We ran r2SCAN on YTaGa (#129) and found that its electrons per atom (filled shells, Ga 4p) is 2.6 and its band centre from the Fermi level (filled shells, Ga 4p) is -1.87 eV.